Simulation summary

At the DFT-HSE06 level, A15 Nb3Al shows a volume of the conventional unit cell (8 atoms) of 137.4 Å³ and a volume per atom of 17.18 Å³.
At the DFT-HSE06 level, Ta3Mo3C4N2 (space group P2, #3) shows a volume of the conventional unit cell of 126.4 Å³ and a number of formula units Z of 1.
At the DFT-r2SCAN level, SrPbTi2O6 (space group Pmm2) shows a volume of the conventional unit cell of 123.7 Å³ and a number of formula units Z of 1.
At the r²SCAN+rVV10 level, Zn2Sn2SbAs3 (space group C2, #5) shows a volume of the conventional unit cell of 422.9 Å³ and a number of atoms in the cell of 16.
According to r²SCAN+SOC, WZrSi2 (space group P21/m, #11) has a volume of the conventional unit cell of 126.4 Å³ and a number of formula units Z of 2.
At the DFT-PBEsol level, W2NiAl3 (space group R-3m) shows a volume of the conventional unit cell (hexagonal axes, 18 atoms) of 243.4 Å³ and a volume per atom of 13.52 Å³.
According to SCAN, Ta2WAl (space group P4/mmm, #123) has a volume of the conventional unit cell (4 atoms) of 65.77 Å³.
At the DFT-r2SCAN level, TaVCo6 (space group Cmmm, #65) (remark: doubtful) shows a volume of the conventional unit cell (16 atoms) of 186.8 Å³.
At the DFT-r2SCAN level, Sn4Cd2Te3S3 (space group Amm2, #38) shows a volume of the conventional unit cell of 660.9 Å³ and a number of formula units Z of 2.
At the PBEsol+D3(BJ) level, K3InF6 (space group I4/m) shows a volume of the conventional unit cell (Z = 2) of 338.8 Å³.
According to HISS, Ta5Ni2 (space group I4/mmm) has a volume of the conventional unit cell (14 atoms) of 222.2 Å³.
According to DFT-PBEsol, Ag3AuHg2O8 (space group P-1) has a volume of the conventional unit cell of 179.3 Å³, a number of formula units Z of 1 and a volume per atom of 12.81 Å³.
According to r²SCAN+rVV10, Sr2AlSbO6 (space group Fm-3m) has a volume of the conventional unit cell (40 atoms) of 465.6 Å³.
According to r²SCAN+U+rVV10, RbKNiBr4 (space group P21/m) has a volume of the conventional unit cell of 454.6 Å³ and a number of formula units Z of 2.
According to SevenNet-l3i5+D3(BJ) (machine-learned potential), Nb3TeBr7 (space group P3m1, #156) has a volume of the conventional unit cell (Z = 1) of 297.4 Å³ and a volume per atom of 27.03 Å³.
According to DFT-r2SCAN, BaMgBe2(BO3)2F2 (space group P-3c1, #165) has a volume of the conventional unit cell of 280.3 Å³ and a number of atoms in the cell of 28.
According to r²SCAN+rVV10, In3Te4 (space group P-43m) has a volume of the conventional unit cell of 257.7 Å³, a number of atoms in the cell of 7 and a volume per atom of 36.82 Å³.
At the DFT (LDA) level, Sr2CdSe3 (space group Immm) shows a volume of the conventional unit cell of 315.7 Å³, a number of formula units Z of 2 and a volume per atom of 26.31 Å³.
According to SOGGA, TcPt3O6 (space group Cmmm) has a volume of the conventional unit cell (Z = 2) of 221.6 Å³.
According to DFT-r2SCAN, Mg8FeAl15O32 (space group R-3m, #166) has a volume of the conventional unit cell (hexagonal axes, 168 atoms) of 1599 Å³ and a volume per atom of 9.520 Å³.
At the r²SCAN+rVV10 level, Cs3Sb2I6Cl3 (space group P3m1) shows a volume of the conventional unit cell (14 atoms) of 592.6 Å³ and a volume per atom of 42.33 Å³.
According to DFT-r2SCAN, Ba3CaRe2N6 (space group P-3m1, #164) has a volume of the conventional unit cell of 248.3 Å³, a number of formula units Z of 1 and a volume per atom of 20.69 Å³.
At the HSE06+D3 level, BaFeF4 (space group Cmc21, #36) shows a volume of the conventional unit cell (Z = 4) of 361.4 Å³.
At the DFT-PBEsol level, AgBSeS (space group Cc, #9) shows a volume of the conventional unit cell (Z = 4) of 327.4 Å³.